First-principles data

## Sb2(SO4)3 in P21/c, chlorine on the oxygen site, 4e site at (0.09, 0.55, 0.24), most favorable growth conditions for the defect
r²SCAN with HSE06 band edges results
formation energy at the VBM for charge state +1: -0.79 eV
formation energy at the VBM for charge state -1: 4.51 eV

## alpha-PbO in P4/nmm, Tl on Pb's site, in the growth that favours it most
r²SCAN+rVV10 with HSE06 band edges results
remark: further charges may be stable
formation energy at the VBM for charge state 0: 0.58 eV
formation energy at the VBM for charge state -1: 1.06 eV

## NbS4 in C2/c, chlorine on the sulfur site, Wyckoff position 8f (0.01, 0.15, 0.02), at the chemical potential limit most favorable to the defect
r²SCAN+rVV10 with HSE06 band edges results
remark: further charges may be stable
formation energy at the VBM for charge state 0: 1.21 eV
formation energy at the VBM for charge state -1: 1.46 eV

## Ba2LaTaO6 in P21/c, titanium on the tantalum site, in the growth environment that most promotes this defect
r²SCAN with HSE06 band edges results
remark: further charges may be stable
formation energy at the VBM for charge state -1: 2.67 eV
formation energy at the VBM for charge state -2: 7.63 eV

## zinc-blende InP in F-43m, Fe on In's site, in the growth that favours it most
r²SCAN+rVV10 with HSE06 band edges results
formation energy at the VBM for charge state +1: 2.27 eV
formation energy at the VBM for charge state 0: 1.63 eV
formation energy at the VBM for charge state -1: 2.55 eV
formation energy at the VBM for charge state -2: 4.38 eV

## Hf2ON2 in I4/mmm, C on O's site, in the growth that favours it most
r²SCAN with HSE06 band edges results
formation energy at the VBM for charge state +3: 4.37 eV
formation energy at the VBM for charge state +2: 4.13 eV
formation energy at the VBM for charge state +1: 4.54 eV
formation energy at the VBM for charge state 0: 4.21 eV
formation energy at the VBM for charge state -1: 6.35 eV
formation energy at the VBM for charge state -2: 9.32 eV

## tungstenite (WS2) in P63/mmc, ruthenium on the tungsten site, in the growth environment that most promotes this defect
r²SCAN+rVV10 with HSE06 band edges results
formation energy at the VBM for charge state +2: 1.95 eV
formation energy at the VBM for charge state +1: 1.89 eV
formation energy at the VBM for charge state 0: 2.37 eV
formation energy at the VBM for charge state -1: 3.73 eV
formation energy at the VBM for charge state -2: 5.42 eV

## C22H14 in P21, phosphorus on the carbon site, 2a site at x = 0.4, y = 0.46, z = 0.58, in equilibrium with the competing phases the host would decompose into
r²SCAN+rVV10 with HSE06 band edges results
formation energy at the VBM for charge state +1: 1.15 eV
formation energy at the VBM for charge state 0: 1.74 eV
formation energy at the VBM for charge state -1: 4.20 eV

## alpha-Bi2O3 in P21/c, bismuth interstitial, in the growth environment that most promotes this defect
r²SCAN with HSE06 band edges results
formation energy at the VBM for charge state +3: -1.60 eV
formation energy at the VBM for charge state +1: 2.29 eV
formation energy at the VBM for charge state 0: 4.78 eV
formation energy at the VBM for charge state -1: 6.93 eV

## Tl3Cu3Ta2S8 in C2, Mn on Ta's site, in the growth that favours it most
r²SCAN+rVV10 with HSE06 band edges results
formation energy at the VBM for charge state -1: 1.89 eV
formation energy at the VBM for charge state -2: 3.43 eV
formation energy at the VBM for charge state -3: 5.18 eV

## Ca6Sb2AsP in P21/c, iron on the calcium site, 4e site at (0.37, 0.05, 0.25), most favorable growth conditions for the defect
r²SCAN+rVV10 with HSE06 band edges results
formation energy at the VBM for charge state +3: 1.44 eV
formation energy at the VBM for charge state +2: 1.23 eV
formation energy at the VBM for charge state +1: 1.29 eV
formation energy at the VBM for charge state 0: 2.01 eV
formation energy at the VBM for charge state -1: 3.49 eV
formation energy at the VBM for charge state -2: 5.60 eV

## Ag2CdSnSeS3 in Cm, Nd on Cd's site, in the growth that favours it most
r²SCAN+rVV10 with HSE06 band edges results
formation energy at the VBM for charge state +1: 0.74 eV
formation energy at the VBM for charge state 0: 1.85 eV
formation energy at the VBM for charge state -1: 3.42 eV

## 2H-WSe2, aluminum on the tungsten site, in the growth environment that most promotes this defect
r²SCAN+rVV10 with HSE06 band edges results
remark: further charges may be stable
formation energy at the VBM for charge state +1: 3.21 eV
formation energy at the VBM for charge state 0: 3.01 eV
formation energy at the VBM for charge state -1: 3.55 eV

## titanite-type CaAlTaO5, oxygen vacancy defect, Wyckoff position 8f (0.19, 0.44, 0.91), at the chemical potential limit most favorable to the defect
r²SCAN with HSE06 band edges results
formation energy at the VBM for charge state +2: -6.22 eV
formation energy at the VBM for charge state +1: -1.73 eV
formation energy at the VBM for charge state 0: 2.05 eV
formation energy at the VBM for charge state -1: 7.13 eV

## rock-salt SrSe in Fm-3m, N on Se's site, in the growth that favours it most
r²SCAN+rVV10 with HSE06 band edges results
formation energy at the VBM for charge state +2: 0.93 eV
formation energy at the VBM for charge state +1: 1.26 eV
formation energy at the VBM for charge state 0: 1.74 eV
formation energy at the VBM for charge state -1: 3.16 eV

## AsS in Pbcn, fluorine on the sulfur site, position 8d, fractional coordinates 0.13, 0.12, 0.45, growth limit with the lowest E_form for this defect
r²SCAN+rVV10 with HSE06 band edges results
formation energy at the VBM for charge state +1: 0.30 eV
formation energy at the VBM for charge state -1: 1.61 eV

## ErBi2O4Cl in P4/mmm, nitrogen on the oxygen site, in the growth environment that most promotes this defect
r²SCAN with HSE06 band edges results
formation energy at the VBM for charge state +3: 0.42 eV
formation energy at the VBM for charge state +2: 1.24 eV
formation energy at the VBM for charge state 0: 3.50 eV
formation energy at the VBM for charge state -1: 4.92 eV

## In2Se2S in I41md, holmium on the indium site, in the growth environment that most promotes this defect
r²SCAN+rVV10 with HSE06 band edges results
formation energy at the VBM for charge state +2: 1.95 eV
formation energy at the VBM for charge state +1: 1.27 eV
formation energy at the VBM for charge state 0: 1.55 eV
formation energy at the VBM for charge state -1: 3.90 eV
formation energy at the VBM for charge state -2: 5.70 eV

## BiCoSe in P213, Sb on Se's site, in the growth that favours it most
r²SCAN with HSE06 band edges results
formation energy at the VBM for charge state 0: 1.15 eV
formation energy at the VBM for charge state -1: 1.15 eV

## Ta2Sb2S7 in Imm2, bromine on the sulfur site, defect at 4d (0, 0.39, 0.58), synthesis conditions under which it forms most readily
r²SCAN+rVV10 with HSE06 band edges results
remark: further charges may be stable
formation energy at the VBM for charge state +1: 0.95 eV
formation energy at the VBM for charge state 0: 1.59 eV

## normal spinel Mg2TiO4, oxygen vacancy defect, in the growth environment that most promotes this defect
r²SCAN with HSE06 band edges results
formation energy at the VBM for charge state +2: -4.41 eV
formation energy at the VBM for charge state +1: -1.98 eV
formation energy at the VBM for charge state 0: 2.25 eV
formation energy at the VBM for charge state -1: 8.63 eV

## BaLa2O4 in Pnma, antisite lanthanum on the barium sublattice, in the growth environment that most promotes this defect
r²SCAN with HSE06 band edges results
remark: further charges may be stable
formation energy at the VBM for charge state +1: -3.31 eV

## AuAsOS in P21, antisite sulfur on the arsenic sublattice, 2a site, fractional coordinates 0.03, 0.75, 0.59, growth limit where the defect forms most readily
r²SCAN with HSE06 band edges results
formation energy at the VBM for charge state +1: 0.48 eV
formation energy at the VBM for charge state 0: 1.91 eV
formation energy at the VBM for charge state -1: 3.72 eV

## Cu(C4H4N2)(SCN) in P21, nitrogen vacancy defect, 2a site at x = 0.13, y = 0.93, z = 0.42, in equilibrium with the competing phases the host would decompose into
r²SCAN+rVV10 with HSE06 band edges results
formation energy at the VBM for charge state -1: 1.21 eV